First-principles data

PBEsol predicts that YIn4 in P2_1/m, monoclinic has a volume of the conventional unit cell (Z = 2) of 242.0 Å³.

r2SCAN+U predicts that Ag2WTcO6 in P2_1/c, monoclinic has a volume of the conventional unit cell (20 atoms) of 232.6 Å³.

PET-OMAD-S (machine-learned potential) predicts that YHf2Rh3 in P4/mmm, tetragonal has a volume of the conventional unit cell (6 atoms) of 107.0 Å³.

rSCAN predicts that rock-salt LiBr in Fm-3m has a volume of the conventional unit cell of 165.3 Å³ and a number of formula units Z of 4.

r2SCAN+rVV10 predicts that BaHgSe2 in Pnnm, orthorhombic has a volume of the conventional unit cell (Z = 2) of 282.8 Å³.

PBEsol gives K2HfTiS4 in P2/m, monoclinic a volume of the conventional unit cell (8 atoms) of 164.9 Å³.

r²SCAN gives HgAl2PbCl4 in C2/m, monoclinic a volume of the conventional unit cell of 420.9 Å³ and a number of formula units Z of 2.

r²SCAN gives Sr4Ni3PdIn4 in Pm, monoclinic a volume of the conventional unit cell of 284.4 Å³, a number of formula units Z of 1 and a volume per atom of 23.70 Å³.

r2SCAN+rVV10 gives Pt3RhTe5 in P-3m1, trigonal a volume of the conventional unit cell (Z = 2) of 419.2 Å³.

PET-OMat-S+D3(BJ) (machine-learned potential) predicts that BaNb2Bi2O11 in R-3m, rhombohedral has a volume of the conventional unit cell (hexagonal axes, Z = 3) of 860.0 Å³.

r2SCAN+rVV10 gives Cs2NaBiBr6 in P21/c a volume of the conventional unit cell of 725.0 Å³, a number of formula units Z of 2 and a volume per atom of 36.25 Å³.

MACE-MPA-0 (machine-learned potential) gives In2CuGa3O6 in C2/m, monoclinic a volume of the conventional unit cell (Z = 2) of 304.4 Å³ and a volume per atom of 12.69 Å³.

r²SCAN predicts that YZrMn4Ge4 in P4/mmm, tetragonal has a volume of the conventional unit cell (Z = 1) of 172.6 Å³.

SevenNet-l3i5 (machine-learned potential) gives NbO2 (niobium(IV) oxide) in I4_1/amd, tetragonal a volume of the conventional unit cell (12 atoms) of 150.3 Å³.

PET-OMAD-S (machine-learned potential) gives defect chalcopyrite zinc selenogallate a volume of the conventional unit cell of 329.1 Å³, a number of atoms in the cell of 14 and a volume per atom of 23.51 Å³.

MACE-MPA-0 (machine-learned potential) gives NbMoPt2 in Pmm2 a volume of the conventional unit cell of 63.22 Å³ and a number of atoms in the cell of 4.

r²SCAN predicts that Ga4Se3S2 in C2/m, monoclinic has a volume of the conventional unit cell of 364.9 Å³ and a number of formula units Z of 2.

PBE predicts that Y2NiPtO6 in P2_1/c, monoclinic has a volume of the conventional unit cell (Z = 2) of 233.0 Å³.

r²SCAN predicts that PdZn in Pmmn, orthorhombic has a volume of the conventional unit cell of 57.25 Å³ and a number of atoms in the cell of 4.

WC predicts that Sn3N4 (tritin tetranitride) in R-3m, rhombohedral has a volume of the conventional unit cell (hexagonal axes) of 278.5 Å³ and a number of formula units Z of 3.

r2SCANh predicts that LaSbS3 in P2_1/c, monoclinic has a volume of the conventional unit cell (20 atoms) of 507.4 Å³.

r2SCAN+rVV10 predicts that Cr2Se3 (chromium sesquiselenide) in R-3m, rhombohedral has a volume of the conventional unit cell (hexagonal axes) of 303.9 Å³ and a number of atoms in the cell of 15.

PBEsol gives SrRuO3 (monostrontium ruthenate) in R-3m, rhombohedral a volume of the conventional unit cell (hexagonal axes, 45 atoms) of 565.7 Å³.

PET-OMAD-S (machine-learned potential) gives Ga3AlNAs3 in Pmm2, orthorhombic a volume of the conventional unit cell (8 atoms) of 152.2 Å³.